DFT results

With HSE06 hybrid DFT, we obtain for CrPSe3S (C2/m, monoclinic) a theoretical bandgap in the monolayer limit of 1.62 eV.